DFT results

At the DFT-r2SCAN level, TiNiPt₂ (P4/mmm) shows a (ρλ)_max (worst transport axis) of 50.1 ×10⁻¹⁶ Ω m². At the PBEsol+SOC level, the FeCu₂Al₄(0001) surface (R3̄m) (19.7 Å thin film) shows a work function Φ of 4.33 eV.